* MgLu2TiO6 (R-3), (11-20) surface, 5.4 Å film: DFT (PBEsol) calculated min. direct gap 3.517 eV
* V₂MoSe₂S₄ (P3m1): r²SCAN+rVV10 crystal density 4.64 g cm⁻³
* ZnTl₃AsSe₄ (P1): PET-MAD-S 1.6+D3(BJ) (machine-learned potential) G_Hill 16.85 GPa, E_VRH 43.06 GPa, Poisson's ratio (Voigt–Reuss–Hill average) 0.278, longitudinal sound speed in the polycrystalline material 2.802 km/s, v_t (polycrystal) 1.554 km/s, Debye temperature from elastic constants 169.2 K
* Y₂S₂BrI (Pmm2), cell parameters taken from Sc₂S₂BrI: r²SCAN+D3(BJ) (remark: without LO-TO splitting) highest optical phonon frequency at Γ 404 cm⁻¹
* Ni2Ir (P-3m1): DFT (r2SCAN) μ_0M_s 0.69 T, spin polarization P at the Fermi energy -46 %
* SrSeO3 (P21/m), interstitial O: hybrid DFT (HSE06) (remark: further charges may be stable) (2+/0) level relative to the valence band maximum 0.62 eV, (2+/0) level's depth below the conduction band minimum 4.53 eV, (0/-) level relative to the valence band maximum 2.46 eV, (0/-) level's depth below the conduction band minimum 2.69 eV, (-/2-) level relative to the valence band maximum 3.21 eV, (-/2-) level's depth below the conduction band minimum 1.94 eV
* ZnSn₂O₅ (Cmcm), electron carriers: r²SCAN + SOC 300 K Seebeck coefficient when doped to 1e+18 carriers per cubic centimeter -316 μV/K, 300 K Seebeck coefficient when doped to 1e+19 carriers per cubic centimeter -138 μV/K, 300 K Seebeck coefficient when doped to 1e+20 carriers per cubic centimeter -36 μV/K
* Pb₂CuO(PO₄)(SO₄) (P2₁/m): DFT (r2SCAN) ΔH_f -1.61 eV/atom
* C₁₀H₁₆CdN₂O₄S₄ (P1̄): r²SCAN + SOC spin-splitting energy ΔE (VB) 0.00 meV, spin-splitting parameter α of the valence band 0.00 eV Å, CB spin splitting 0.00 meV, coefficient α of the linear-in-k spin splitting in the conduction band 0.00 eV Å
* Cu₂ZnSiSe₂Te₂ (Fmm2): PET-OMAD-S (machine-learned potential) volume 23.4 Å3/atom
* amorphous Ti50Al50: DFT (r2SCAN) (remark: a learned potential made the glass; some cells are partly ordered; this method failed its lab check) total thermal conductivity at 100 K 1.71 W/(m K), total thermal conductivity at 150 K 2.44 W/(m K), total thermal conductivity at 200 K 3.09 W/(m K), total thermal conductivity at 250 K 3.71 W/(m K), total thermal conductivity at 400 K 5.50 W/(m K), total thermal conductivity at 500 K 6.71 W/(m K)
* Tl₃POS₃ (P6₃): r²SCAN+rVV10 shifted to the HSE06 gap n_o(589 nm) 2.59, refractive index n in the crystallographic c direction at λ = 589 nm 2.51
* Sc₂Cr₄Ga₃N₃ (C2/c): r²SCAN shifted to the HSE06 gap calculated energy difference ΔE (absorption onset minus band gap) 0.40 eV, direct optical absorption onset E_onset at 10 μm⁻¹ 1.17 eV, 589 nm absorption coefficient due to k-conserving transitions 62 per μm, ideal solar cell efficiency η (thickness L = 0.5 μm, direct absorption) 16.7 %
* Ra5Po4S (Immm): r²SCAN+rVV10 per-atom electron population of the occupied Po(6p) states 5.4, occupied Po 6p band centre relative to the VBM -0.92 eV, per-atom electron population of the occupied S(3p) states 5.5, occupied S 3p band centre relative to the VBM -1.35 eV
* Fe₅Co₃NiPd (Cm), +0.75% uniaxial strain parallel to [010]: EAM (force field) E(ε) − E(0) 0.338 meV/atom, σ (uniaxial, tension positive) 1.212 GPa
* Sc2NiSi2 (P4/mbm): DFT (r2SCAN) absolute value of eQV_zz/h at the nickel nucleus 25.4 MHz, max. NQR freq. (Ni) 12.7 MHz, V_zz(Si) -3.19 ×10²¹ V/m², EFG asymmetry parameter η at the Si site 0.55
* NbFeSb (110)/AgCoO₂ (101̄0) junction: r²SCAN+rVV10 ideal work of separation (W_sep) 1.81 J/m^2, shortest distance across the interface 1.86 Å, interface dipole barrier -0.86 eV
* ZnGeAsP (Cc): DFT (r2SCAN) largest linear electro-optic coefficient 3.77 pm/V, maximum n³r 155 pm/V, max. EO figure of merit n³r/ε_r (ε_r parallel to the field) 11.5 pm/V
* Fm-3m Au(100) on P42/m PdS(100), fit 2: r²SCAN+rVV10 (remark: this method failed a lab check: work of separation) ideal work of separation (W_sep) 1.46 J/m^2
* Ba8Bi3PBr4 (R-3m): r²SCAN+rVV10 Bader partial charge averaged over Ba sites 1.35 e, Bader partial charge averaged over Bi sites -1.78 e, Bader partial charge averaged over P sites -1.93 e, Bader partial charge averaged over Br sites -0.87 e
* Ti₂Nb₁₀InSn₃ (Pmmm): DFT (r2SCAN) per-atom electron population of the occupied Ti(3d) states 2.8, Ti 3d-band center vs. E_F (occupied states) -1.21 eV, per-atom electron population of the occupied Nb(4d) states 4.3, Nb 4d-band center vs. E_F (occupied states) -1.79 eV, per-atom electron population of the occupied In(5s) states 1.1, In 5s-band center vs. E_F (occupied states) -6.53 eV
* MnZn₃Se₄ (P4̄3m): DFT (r2SCAN) effective mass of electrons 0.16 m0
* Na₃InS₃ (C2/c): r²SCAN+rVV10 effective mass of electrons 0.32 m0
* LiNbO3-type MgTiO₃ (R3c), aluminum incorporated on the magnesium sublattice, optimal growth conditions for forming the defect: r²SCAN with HSE06 band edges (remark: further charges may be stable) formation energy at the VBM for charge state +1 -3.60 eV, formation energy at the VBM for charge state 0 0.64 eV